Cd0.5Mg0.5GeAs2 (I-42d), statistically disordered mixed crystal by hybrid DFT (HSE06) -> calculated E_g bowing factor 0.05 eV
PbSe0.743Po0.257 (Fm-3m), random alloy by hybrid DFT (HSE06) -> calculated E_g bowing factor 0.02 eV